| compound | symmetry | method | AFQMC correction to the cohesive energy [eV atom⁻¹] |
|---|---|---|---|
| CaPbAl4O8 | Imm2 | AFQMC on cohesion (against r²SCAN) | -0.01 |